DFT results

| formula | space group | theory | magnetic moment [μB/formula unit] |
|---|---|---|---|
| CuF3 | P6/mmm | r²SCAN | 0.00 |